Calculations on huntite-type GdCr$_{3}$(BO$_{3}$)$_{4}$ (evaluated at temperature T = 300 K) with r2SCAN+U yield a phonon frequency below which 50% of the heat is carried of 86 cm⁻¹ and a phonon frequency below which 90% of the heat is carried of 258 cm⁻¹.